Computed values

r2SCAN+rVV10 run on RbTaTe3 in P63/mmc, #194 finished: total magnetic moment per formula unit = 0.00 μB
DFT-r2SCAN run on K2Mn2Sn2O7 in P-31m, #162 finished: total magnetic moment = 0.00 μB per formula unit
DFT-r2SCAN run on Y2PtC in R-3m, #166 finished: magnetic moment = 0.00 μB/formula unit
DFT-r2SCAN run on Pd12PtCu6 in R-3, #148 finished: magnetic moment = 0.00 μB/formula unit
DFT-r2SCAN run on NbFeNi in Pma2, #28 (remark: another spin order may be lower) finished: total magnetic moment = 3.00 μB/formula unit
DFT-r2SCAN run on EuPtAlSn in Cmc21, #36 finished: magnetic moment = 6.99 μB/formula unit
optB86b-vdW run on Fe3Ni in Cmmm finished: net magnetic moment = 7.62 μB/formula unit
WC run on PrP (praseodymium monophosphide) in Fm-3m, #225 (remark: other calculations of this phase find no net moment) finished: magnetic moment per formula unit = 1.95 μB
DFT-r2SCAN run on BeCdSi2P4 in I-4, #82 finished: magnetic moment = 0.00 μB per formula unit
PBE+U run on CsCoZn3F9 in P-6c2, #188 (remark: another spin order may be lower) finished: net moment = 3.00 μB/formula unit
r2SCAN+rVV10 run on MgSb2Te4 in R-3m, #166 finished: net magnetic moment = 0.00 μB per formula unit
DFT-r2SCAN run on BiPO4 (bismuth orthophosphate) in C2221, #20 finished: total spin moment = 0.00 μB/formula unit